Formula	Space group	Theory	Result
Y₂TaAsO₈	Cm	MACE-MPA-0 (machine-learned potential)	volume of the conventional unit cell 300.6 Å³; number of atoms in the cell 24
Lu2CuAl3	Cm	r2SCAN+SOC	volume of the conventional unit cell (Z = 2) 227.6 Å³